DFT results

At the r²SCAN level, L12 TaRh3 shows a volume of the unit cell of 57.68 Å³, a number of atoms in the cell of 4 and a volume per atom of 14.42 Å³.
According to r2SCAN+D4, SbAsOSeS in No. 14 has a unit cell volume of 470.2 Å³ and a number of formula units Z of 4.
According to PBEsol, MnB3 in C2/m has a unit cell volume of 115.8 Å³ and a number of atoms in the cell of 16.
According to PBE+D3(BJ), Rb2CaH2Cl2 in No. 123 has a volume of the conventional unit cell (Z = 1) of 194.5 Å³.
According to PET-MAD-S 1.6 (machine-learned potential), GaAlPSb in P3m1 has a volume of the unit cell (4 atoms) of 99.08 Å³.
According to r²SCAN, intermetallic Hf3RhPd2Al3 in No. 189 has a volume of the conventional unit cell of 154.5 Å³ and a number of formula units Z of 1.
At the revPBE level, Ge3Si in P-4m2 shows a cell volume V of 95.95 Å³ and a number of atoms in the cell of 4.
At the PBE level, TaOS in No. 65 shows a unit cell volume (12 atoms) of 187.3 Å³.
According to r²SCAN, TmMoO4Cl in No. 12 has a unit cell volume of 466.5 Å³ and a number of atoms in the cell of 28.
At the PBEsol level, HfZr2TiSO7 in C2 shows a unit cell volume (24 atoms) of 350.1 Å³.
According to r²SCAN, silicon has a unit cell volume (8 atoms) of 161.4 Å³ and a volume per atom of 20.18 Å³.
According to HSE06+D3, the bismuth tin telluride Bi2Sn2Te5 in No. 164 has a cell volume V (Z = 1) of 282.8 Å³.